Simulation summary

Calculations on 1L-hafnium disulfide/1L-tellurium dioxide with r²SCAN+rVV10 yield a binding energy of 14.5 meV/Å², a spacing of 3.05 Å and an interface dipole of 0.0468 eV.

With r2SCAN, we obtain for SrNiF6 (R-3m) (at 12 GPa) a lowest optical phonon at the zone centre (negative if imaginary) of -104.6 cm⁻¹.